First-principles data

## Ba<sub>2</sub>ZnSb<sub>2</sub>(010) grown on GeAsSe(001)
r²SCAN+rVV10 with HSE06 band edges results
VBO (film − the substrate): 1.78 eV
CBO (film − the substrate): 0.12 eV

## KTl<sub>2</sub>SbI<sub>6</sub> (R3)
r²SCAN+rVV10 results
DOS-weighted average of E − E<sub>VBM</sub> over occupied Sb 5s states: -7.99 eV
number of 5p electrons per antimony atom in filled states: 2.4
number of 5p electrons per iodine atom in filled states: 5.3
DOS-weighted average of E − E<sub>VBM</sub> over occupied I 5p states: -1.38 eV